formula  symmetry  system  functional  result
CuAu2VTe4  No. 111  temperature: 600, bands: hse06, carriers: holes, doping: 19  AMSET without the carriers' screening of phonons (r²SCAN's bands fitted to HSE06's, with spin-orbit coupling)  Seebeck coefficient calculated with AMSET at 600 K and a hole concentration of 10¹⁹ cm⁻³ 316 uV/K; maximum p-type power factor at 600 K from AMSET 21.7 μW/(cm K²); AMSET best-axis power factor S²σ at optimal hole doping at 600 K 31.4 μW/(cm K²); thermoelectric power factor (PF) anisotropy ratio, best/worst axis, with hole doping optimized for the best axis (AMSET, T = 600 K) 13.2; ZT_max (p-type, T = 600 K, κ_ph assumed) 0.76
Bi2SeS2  No. 166  -  AMSET without the carriers' screening of phonons (r²SCAN's bands fitted to HSE06's, with spin-orbit coupling)  Seebeck coefficient calculated with AMSET at 600 K and a hole concentration of 10¹⁹ cm⁻³ 410 uV/K; inverse hole lifetime due to polar phonons in the impurity-free crystal at 600 K 200.5 per ps; relative contribution of polar optical phonons to hole scattering in the pure crystal at 600 K 89 %; σ (p = 10¹⁹ cm⁻³, 600 K, AMSET) 22 S/cm
Pb4AsP3  No. 2  -  AMSET without the carriers' screening of phonons (r²SCAN's bands fitted to HSE06's, with spin-orbit coupling)  Seebeck coefficient calculated with AMSET at 600 K and a hole concentration of 10¹⁹ cm⁻³ 439 uV/K; inverse hole lifetime due to polar phonons in the impurity-free crystal at 600 K 28.2 per ps